Calculated properties

With PBEsol+DMFT, we obtain for cubic KMnCl3 a maximum PM-phase persistent d-shell moment of 4.853 μ_B and an instantaneous d-shell moment (maximum over sites) of 4.868 μ_B.
Calculations on Co2 Mg2 Si3 [C2/m] with PET-OMat-S (machine-learned potential) (remark: without LO-TO splitting) yield a highest optical phonon frequency at Γ of 422 cm-1.
Calculations on Th2CoNi [P21/m] with DFT-r2SCAN yield a plasma frequency ωp of 4.75 eV, an RMS Fermi velocity of 5.44 ×10⁵ m/s, a bulk resistivity × electron mean free path of 12.4 ×10⁻¹⁶ Ω m², a lowest plasma frequency ωp of 3.86 eV, an ωp,max of 5.45 eV and a figure of merit ρλ along the optimal transport axis of 9.47 ×10⁻¹⁶ Ω m².
With DD-RSH-CAM, we obtain for Cd8 S5 Se1 Te2 [Pmm2] a calculated widest band gap in the vicinity of the Fermi level of 1.712 eV and a calculated ε(lowest unoccupied) − ε(highest occupied) of 1.712 eV.
Calculations on BiTeO [I4/mmm] with DFT-r2SCAN yield a formation energy of -0.70 eV atom⁻¹.
Calculations on Fe1 O6 Y3 [Cmc2_1] (at 300 kelvin) with r²SCAN+U yield a third-order force as a percentage of the second-order force for classical thermal displacements of 16, a four-phonon scattering as a percentage of all scattering of heat-carrying phonons of 5 and a percentage contribution of tunneling to thermal conductivity of 8.
With DFT-r2SCAN, we obtain for Cu2 Ga5 Y4 [P2/m] a D(EF) of 0.65 per eV per atom.
With r²SCAN+SOC, we obtain for holes in the valence band of Ag1 F10 P1 Xe2 [I4/mcm] a S at carrier concentration 1e+18 cm⁻³ and T = 900 K of 716 μV K⁻¹, a S at carrier concentration 1e+19 cm⁻³ and T = 900 K of 518 μV K⁻¹, a S at carrier concentration 1e+20 cm⁻³ and T = 900 K of 320 μV K⁻¹ and a S at carrier concentration 1e+21 cm⁻³ and T = 900 K of 127 μV K⁻¹.
With DFT-r2SCAN, we obtain for KC2O2N5 [P-1] a potassium 3p occupation number per atom of 6.0, a centroid of the occupied K 3p PDOS (E_VBM = 0) of -11.89 eV, a carbon 2p occupation number per atom of 2.3, a centroid of the occupied C 2p PDOS (E_VBM = 0) of -5.98 eV, an oxygen 2p occupation number per atom of 4.3 and a centroid of the occupied O 2p PDOS (E_VBM = 0) of -3.83 eV.
With PET-OMat-S (machine-learned potential), we obtain for Bi1 Co1 In1 Ni1 [Pmn2_1] a bulk modulus of 91 GPa.
With r²SCAN+rVV10, we obtain for K7 P3 [R-3m] a magnetization M of 0.00 μB/atom.
Calculations on Cd3 S3 Te1 Zn1 [Pm] ((010)-plane biaxial strain: +1%) with Stillinger-Weber (force field) yield a minimum optical phonon frequency ω_min at the Γ point (imaginary modes negative) of 78.48 cm-1.
With DFT-r2SCAN, we obtain for Ti2NbSb2 [Cmc21] an orbital-resolved DOS at EF for Ti 3d (eV⁻¹ per Ti atom) of 1.31, an orbital-resolved DOS at EF for Nb 4d (eV⁻¹ per Nb atom) of 0.83, an orbital-resolved DOS at EF for Sb 5s (eV⁻¹ per Sb atom) of 0.012 and an orbital-resolved DOS at EF for Sb 5p (eV⁻¹ per Sb atom) of 0.14.
With SevenNet-l3i5 (machine-learned potential), we obtain for Al1 Pt2 Si1 Zn4 [P-6m2] a bulk modulus of 131 GPa.
Calculations on S5 Se1 Ti1 Zr2 [Cm] ((001)-plane biaxial strain: -2.25%) with HSE06+D3(BJ) yield a calculated VBM–CBM gap of 0.99 eV.
Calculations on Ag3 Ba1 Sb2 [C2/m] with r²SCAN+rVV10 yield an imaginary part of the interband dielectric function at 3 eV of 14 and an imaginary part of the interband dielectric function at 5 eV of 6.4.